When orthorhombic FeAlF5 (110) (space group Immm) (terminated by a half-occupied layer of F, with F and FeAlF2 beneath, from the bulk band edges) is calculated with HSE06, the surface ionization potential is 6.87 eV.
We ran r2SCAN on an atomically thin sheet of Sb2S3 and found that its ionization potential is 5.75 eV.
When cubic ordered Ga0.25Al0.75P (100) (space group P-43m) (terminated by Al (out of GaAl), with 2 P beneath, from the bulk band edges) is calculated with HSE06, the surface ionization potential is 5.82 eV.
We ran HSE06 on tetragonal Ag2CdSnTe4 (001) (space group I-42m) (terminated by a half-occupied layer of Ag, with 2 Te beneath, from the bulk band edges) and found that its surface ionization potential is 5.09 eV.
When orthorhombic Ca3C3Cl2 (100) (space group Cmcm) (Ca3C3Cl2-terminated, with Ca3C3Cl2 beneath, from the bulk band edges) is calculated with r2SCAN, the surface ionization potential is 3.94 eV.
We ran r2SCAN on monoclinic Au3SnP7 (010) (space group P21/m) (Au-terminated, with 2 P beneath, from the bulk band edges) and found that its surface ionization potential is 5.34 eV.
We ran HSE06 on monoclinic Ni2PtS6 (20-1) (space group C2/m) (terminated by 3 S, with Ni2Pt beneath, from the bulk band edges) and found that its surface ionization potential is 5.91 eV.
When layered antiperovskite Na4OI2 (100) (4.6 Å film) is calculated with HISS, the surface ionization potential is 5.74 eV.